Au₄Mn (I4/m) | PBEsol | lowest optical phonon at the zone centre (negative if imaginary) 68.90 cm⁻¹
In₅Zn (Cmmm) | MACE-MPA-0 (machine-learned potential) (remark: doubtful: it relaxed to a cell whose proportions differ from the given one's by over 8%) | lowest optical phonon at the zone centre (negative if imaginary) 31.05 cm⁻¹
AgCu5 (P4/mmm), at 20 GPa | PET-MAD-S 1.6 (machine-learned potential) | lowest optical phonon at the zone centre (negative if imaginary) 107.5 cm⁻¹
BSe (boron monoselenide) (R3̄m) | rev-vdW-DF2 | lowest optical phonon at the zone centre (negative if imaginary) 126.4 cm⁻¹ | mean lattice thermal conductivity at 300 K 70.14 W/(m K) | lattice thermal conductivity across the c axis at 300 K 103.7 W/(m K) | mean lattice thermal conductivity at 300 K with a single isotope of each element 141.3 W/(m K)
Al₂S₂Se (Immm) | r2SCAN | lowest optical phonon at the zone centre (negative if imaginary) 68.99 cm⁻¹
Cu₂In (Cmcm), +1% equibiaxial strain in (001) | CHGNet 0.3.0 (machine-learned potential) | lowest optical phonon at the zone centre (negative if imaginary) 36.71 cm⁻¹
NaO₂Tb (I4₁/amd), ε_biax = +1% in the (001) plane, all other strains zero | PET-OMat-S (machine-learned potential) | lowest optical phonon at the zone centre (negative if imaginary) 78.50 cm⁻¹
Ba₃O₄Pt (I4/mmm), ε_biax = +1% in the (001) plane, all other strains zero | r2SCAN | lowest optical phonon at the zone centre (negative if imaginary) 32.68 cm⁻¹ | mean electronic relative permittivity 4.984 | long-wavelength refractive index (mean over directions) 2.232 | birefringence (extraordinary less ordinary index) -0.209
C₃NbVW (I4mm) | PET-MAD-S 1.6 (machine-learned potential) | lowest optical phonon at the zone centre (negative if imaginary) 63.09 cm⁻¹
AlIn₄P₂Sb₃ (Imm2) | SOGGA | lowest optical phonon at the zone centre (negative if imaginary) 26.84 cm⁻¹
Ce2CuO4 (Cmce) | MACE-MPA-0 (machine-learned potential) | lowest optical phonon at the zone centre (negative if imaginary) -123.1 cm⁻¹
AsBiO₆Sr (P312), +1.2% equibiaxial strain in (0001) | r2SCAN | lowest optical phonon at the zone centre (negative if imaginary) 112.2 cm⁻¹
Hg₆S₂SeTe₃ (P1) | PBEsol | lowest optical phonon at the zone centre (negative if imaginary) 21.29 cm⁻¹
NbCoPb (F-43m), on the lattice of NbIrPb | HSE06 | lowest optical phonon at the zone centre (negative if imaginary) 129.9 cm⁻¹
K2Al2Se3Te (C2) | SevenNet-0+D3(BJ) (machine-learned potential) | lowest optical phonon at the zone centre (negative if imaginary) 35.10 cm⁻¹
HfMo₂N₂V (Amm2) | MACE-MPA-0 (machine-learned potential) | lowest optical phonon at the zone centre (negative if imaginary) -85.09 cm⁻¹
Fe₄NbRu (F4̄3m) | r2SCAN | lowest optical phonon at the zone centre (negative if imaginary) 143.1 cm⁻¹
AgInSe₂ (silver indium diselenide) (R3̄m), -0.75% equibiaxial strain in (112̄0) | PBEsol | lowest optical phonon at the zone centre (negative if imaginary) 52.12 cm⁻¹
Ta2Nb2Ru5 (Immm) | PBEsol | lowest optical phonon at the zone centre (negative if imaginary) 96.38 cm⁻¹
N₂OTaY (Pmc2₁) | HSE06 | lowest optical phonon at the zone centre (negative if imaginary) 91.74 cm⁻¹
Cs₂F₆NaRh (Fm3̄m), +4.5% equibiaxial strain in (001) | PBEsol | lowest optical phonon at the zone centre (negative if imaginary) 59.94 cm⁻¹ | mean electronic relative permittivity 2.543 | long-wavelength refractive index (mean over directions) 1.595 | birefringence (extraordinary less ordinary index) -0.007
F₆GeHg (R3̄m), lattice parameters set to HgHfF₆ values | r2SCAN (remark: doubtful: it relaxed to a cell whose proportions differ from the given one's by over 8%) | lowest optical phonon at the zone centre (negative if imaginary) -93.33 cm⁻¹ | mean electronic relative permittivity 2.211 | long-wavelength refractive index (mean over directions) 1.487
ZrTe (Pnma), on the lattice of TiTe | PET-OMat-S (machine-learned potential) | lowest optical phonon at the zone centre (negative if imaginary) 82.58 cm⁻¹
Mn3Rh (Pm-3m), +2.25% biaxial strain in the (001) plane | AM05 (remark: doubtful) | lowest optical phonon at the zone centre (negative if imaginary) 20.72 cm⁻¹